First-principles data

Crystal & Space group & Case & Theory & Result & experiment \\
\hline
Mo$_{2}$NbW & Cmmm & - & PET-OMAD-S (machine-learned potential) & lowest optical phonon at the zone centre (negative if imaginary) 96.65 cm⁻¹; mean linear thermal expansion coefficient at 300 K 5.168 10⁻⁶/K; mean Grüneisen parameter at 300 K 1.511; heat capacity at constant pressure at 300 K 94.24 J/(mol K); entropy at 298.15 K 122.12 J/(mol K) & - \\
H$_{3}$HfNi & Cmcm & element: H & PET-MAD, harmonic (on a structure that the potential relaxed and DFT didn't) & ratio of the lowest phonon gap's upper edge to its lower (1 if there is no gap) by a learned potential 2.67; zero-point energy by a learned potential 122.8 meV per atom; vibrational entropy at 298 K by a learned potential 80.0 J/(mol K); harmonic heat capacity at 298 K by a learned potential 63.0 J/(mol K); mean frequency of H's vibrations by a learned potential 1008 cm⁻¹; root-mean-square displacement of H along one axis at 298 K by a learned potential 0.142 Å & - \\
Cu$_{4}$MgZn$_{8}$ & I4/mmm & - & a learned potential, quasi-harmonic to first order, at constant pressure, on a structure that the potential relaxed and DFT didn't & heat capacity at constant pressure at 300 K by a learned potential 322 J/(mol K) & - \\
CaCN2 & R-3m & - & PBEsol, quasi-harmonic to first order, at constant pressure, with the electrons' part, if any & heat capacity at constant pressure at 300 K by PBEsol 69.2 J/(mol K) & heat capacity 83.24 J/(mol K) (298.15 K) \\
C$_{4}$RuSc$_{3}$ & Immm & - & a learned potential, harmonic, on a structure that the potential relaxed and DFT didn't & ratio of the lowest phonon gap's upper edge to its lower (1 if there is no gap) by a learned potential 1.16; zero-point energy by a learned potential 77.7 meV per atom; vibrational entropy at 298 K by a learned potential 127.2 J/(mol K) & - \\
Ag$_{2}$S & P4/nmm & - & PET-MAD, harmonic (on a structure that the potential relaxed and DFT didn't) & ratio of the lowest phonon gap's upper edge to its lower (1 if there is no gap) by a learned potential 1.54; zero-point energy by a learned potential 25.7 meV per atom; vibrational entropy at 298 K by a learned potential 131.4 J/(mol K); harmonic heat capacity at 298 K by a learned potential 70.8 J/(mol K) & Ag2S (P21/c): standard entropy 144 J/(mol K) (298.15 K); Ag2S (α): heat capacity 76.53 J/(mol K) (298 K) \\
beta-NaFeO2-type GeN$_{2}$Zn & - & element: Ge & r2SCAN+rVV10, harmonic & ratio of the lowest phonon gap's upper edge to its lower (1 if there is no gap) by r2SCAN 1.35; zero-point energy by r2SCAN 77.8 meV per atom; vibrational entropy at 298 K by r2SCAN 67.2 J/(mol K); mean frequency of Ge's vibrations by r2SCAN 284 cm⁻¹; mean force constant of Ge by r2SCAN 455 N/m; root-mean-square displacement of Ge along one axis at 0 K by r2SCAN 0.0326 Å & - \\
Cu$_{2}$GaTi & Fm$\bar{3}$m & - & PET-OMAD-S (machine-learned potential) & lowest optical phonon at the zone centre (negative if imaginary) 140.1 cm⁻¹; mean linear thermal expansion coefficient at 300 K 16.45 10⁻⁶/K; mean Grüneisen parameter at 300 K 2.184; heat capacity at constant pressure at 300 K 97.36 J/(mol K); entropy at 298.15 K 139.48 J/(mol K) & - \\
MgNa$_{5}$ & P$\bar{6}$2m & - & PET-OMAD-S (machine-learned potential) & mean linear thermal expansion coefficient at 300 K 47.06 10⁻⁶/K; mean Grüneisen parameter at 300 K 1.169; heat capacity at constant pressure at 300 K 153.72 J/(mol K); entropy at 298.15 K 267.06 J/(mol K) & - \\
GeRhTa & Pnma & element: Ge & a learned potential, harmonic, on a structure that the potential relaxed and DFT didn't & ratio of the lowest phonon gap's upper edge to its lower (1 if there is no gap) by a learned potential 1.08; zero-point energy by a learned potential 33.1 meV per atom; vibrational entropy at 298 K by a learned potential 96.0 J/(mol K); mean frequency of Ge's vibrations by a learned potential 230 cm⁻¹; root-mean-square displacement of Ge along one axis at 298 K by a learned potential 0.062 Å & - \\
L12 Rh$_{3}$Ti & - & - & PBEsol & lowest optical phonon at the zone centre (negative if imaginary) 171.7 cm⁻¹; mean linear thermal expansion coefficient at 300 K 8.201 10⁻⁶/K; mean Grüneisen parameter at 300 K 2.208; heat capacity at constant pressure at 300 K 97.48 J/(mol K); entropy at 298.15 K 122.12 J/(mol K) & - \\
Cd2TeS & P-4m2 & - & PET-OMAD-S (machine-learned potential) & mean linear thermal expansion coefficient at 300 K 4.803 10⁻⁶/K; mean Grüneisen parameter at 300 K 0.516; heat capacity at constant pressure at 300 K 95.60 J/(mol K); entropy at 298.15 K 169.36 J/(mol K) & - \\
Be$_{3}$Co$_{4}$P & P4/mmm & - & PBEsol, harmonic & ratio of the lowest phonon gap's upper edge to its lower (1 if there is no gap) by PBEsol 1.14; zero-point energy by PBEsol 65.3 meV per atom; vibrational entropy at 298 K by PBEsol 136.0 J/(mol K) & - \\
Ga$_{2}$KPt & R$\bar{3}$m & element: K & PBEsol, harmonic & ratio of the lowest phonon gap's upper edge to its lower (1 if there is no gap) by PBEsol 1; zero-point energy by PBEsol 22.9 meV per atom; vibrational entropy at 298 K by PBEsol 167.2 J/(mol K); mean frequency of K's vibrations by PBEsol 96 cm⁻¹; mean force constant of K by PBEsol 23 N/m; root-mean-square displacement of K along one axis at 0 K by PBEsol 0.0699 Å & - \\
Cu$_{2}$S & Fm$\bar{3}$m & - & a learned potential, quasi-harmonic to first order, at constant pressure, on a structure that the potential relaxed and DFT didn't & heat capacity at constant pressure at 300 K by a learned potential 76.5 J/(mol K) & Cu2S (α): heat capacity 76.1 J/(mol K) (298 K) \\
CsCl-type IrY & - & - & PET-OMAD-S (machine-learned potential) & mean linear thermal expansion coefficient at 300 K 8.862 10⁻⁶/K; mean Grüneisen parameter at 300 K 1.728; heat capacity at constant pressure at 300 K 48.80 J/(mol K); entropy at 298.15 K 78.34 J/(mol K) & - \\
BaO$_{3}$V & P6$_{3}$/mmc & double counting: following, kelvin: 600 & PBEsol+DMFT at 600 K & magnetic ions' share of the states at the poorer edge of the gap by DMFT, taken as 0 if there is no gap or a wide band sets it 0.0 %; electronic heat capacity coefficient by DMFT 13.5 mJ/(mol K²) & - \\
Cu3Au-type Ir$_{3}$Ta & - & - & PBEsol & lowest optical phonon at the zone centre (negative if imaginary) 130.0 cm⁻¹; mean linear thermal expansion coefficient at 300 K 5.818 10⁻⁶/K; mean Grüneisen parameter at 300 K 2.294; heat capacity at constant pressure at 300 K 97.60 J/(mol K); entropy at 298.15 K 137.64 J/(mol K) & - \\
GeSn$_{7}$ & P$\bar{4}$3m & - & PET-OMAD-S (machine-learned potential) & heat capacity at constant pressure at 300 K 193.36 J/(mol K); entropy at 298.15 K 351.84 J/(mol K) & - \\
As$_{2}$SrZn$_{2}$ & P$\bar{3}$m1 & - & PET-OMAD-S (machine-learned potential) & lowest optical phonon at the zone centre (negative if imaginary) 69.15 cm⁻¹; mean linear thermal expansion coefficient at 300 K 15.73 10⁻⁶/K; thermal expansion coefficient across the c axis at 300 K 14.72 10⁻⁶/K; thermal expansion coefficient along the c axis at 300 K 17.75 10⁻⁶/K; mean Grüneisen parameter at 300 K 1.489; heat capacity at constant pressure at 300 K 122.35 J/(mol K) & - \\
TeTh & Pm$\bar{3}$m & - & r2SCAN+rVV10, harmonic, at constant volume & harmonic heat capacity at 298 K by r2SCAN 48.8 J/(mol K) & - \\
BiNaS$_{2}$ & R$\bar{3}$m & - & a learned potential, harmonic, at constant volume, on a structure that the potential relaxed and DFT didn't & harmonic heat capacity at 298 K by a learned potential 94.8 J/(mol K) & - \\
full-Heusler GeLiPd$_{2}$ & - & - & PBEsol & lowest optical phonon at the zone centre (negative if imaginary) 130.4 cm⁻¹; mean linear thermal expansion coefficient at 300 K 15.14 10⁻⁶/K; mean Grüneisen parameter at 300 K 2.281; heat capacity at constant pressure at 300 K 94.76 J/(mol K); entropy at 298.15 K 132.64 J/(mol K) & - \\
L12 Cu$_{3}$Pt & - & - & PBEsol & mean linear thermal expansion coefficient at 300 K 11.29 10⁻⁶/K; mean Grüneisen parameter at 300 K 2.083; heat capacity at constant pressure at 300 K 97.64 J/(mol K); entropy at 298.15 K 135.20 J/(mol K) & - \\
Cu$_{2}$GaZn & Pnma & - & a learned potential, quasi-harmonic to first order, at constant pressure, on a structure that the potential relaxed and DFT didn't & heat capacity at constant pressure at 300 K by a learned potential 99.2 J/(mol K) & - \\
half-Heusler HfNiSn & F-43m & - & PBEsol & lowest optical phonon at the zone centre (negative if imaginary) 173.0 cm⁻¹; mean linear thermal expansion coefficient at 300 K 7.875 10⁻⁶/K; mean Grüneisen parameter at 300 K 1.558; heat capacity at constant pressure at 300 K 71.46 J/(mol K); entropy at 298.15 K 99.30 J/(mol K) & - \\
KS$_{2}$Y & R$\bar{3}$m & - & PET-OMAD-S (machine-learned potential) & lowest optical phonon at the zone centre (negative if imaginary) 102.5 cm⁻¹; mean linear thermal expansion coefficient at 300 K 16.48 10⁻⁶/K; thermal expansion coefficient across the c axis at 300 K 14.93 10⁻⁶/K; thermal expansion coefficient along the c axis at 300 K 19.58 10⁻⁶/K; mean Grüneisen parameter at 300 K 1.404; heat capacity at constant pressure at 300 K 95.52 J/(mol K) & - \\
Co$_{2}$NaO$_{4}$ & Pmmn & double counting: following, kelvin: 600 & PBEsol+DMFT at 600 K, paramagnetic & paramagnet's gap by DMFT 0.0 eV; mass enhancement by DMFT 1.8; electronic heat capacity coefficient γ by DMFT, per formula unit 26.1 mJ/(mol K²); paramagnet's largest lasting local moment along one axis by DMFT 0.5 μB; largest instantaneous local moment along one axis by DMFT 1.34 μB & Co2NaO4 (P63/mmc): Sommerfeld coefficient 49.98 mJ/(mol K²) (approximate value) \\
Pb$_{2}$RuZr$_{6}$ & P$\bar{6}$2m & element: Ru & a learned potential, harmonic, on a structure that the potential relaxed and DFT didn't & ratio of the lowest phonon gap's upper edge to its lower (1 if there is no gap) by a learned potential 1; zero-point energy by a learned potential 24.0 meV per atom; vibrational entropy at 298 K by a learned potential 351.9 J/(mol K); mean frequency of Ru's vibrations by a learned potential 123 cm⁻¹; root-mean-square displacement of Ru along one axis at 298 K by a learned potential 0.094 Å & - \\
AlInN$_{2}$ & R$\bar{3}$m & - & PET-OMAD-S (machine-learned potential) & entropy at 298.15 K 69.76 J/(mol K) & - \\
δ-H$_{2}$Ti & - & double counting: fixed, kelvin: 600 & PBEsol+DMFT at 600 K with a fixed double counting & magnetic ions' share of the states at the poorer edge of the gap by DMFT, taken as 0 if there is no gap or a wide band sets it 0.0 %; electronic heat capacity coefficient by DMFT 6.3 mJ/(mol K²) & H2Ti (phase not stated): Sommerfeld coefficient 4.5 mJ/(mol K²) \\
BaPd$_{2}$Si & Pmmn & - & r2SCAN, harmonic, at constant volume & harmonic heat capacity at 298 K by r2SCAN 94.8 J/(mol K) & - \\